Simulation summary

Q: What does r2SCAN+U give for a configurationally random alloy of Ca(VₓSc₁₋ₓ)₂O₄ (x = 0.625) (P2₁/c, No. 14)?
A: The alloy mixing energy E_mix is 9.5 meV/atom, the mixing enthalpy interaction parameter is 0.142 eV per shared site, the mass density is 4.34 g cm⁻³ and the relative excess volume V^E/V_Vegard is 0.0 %.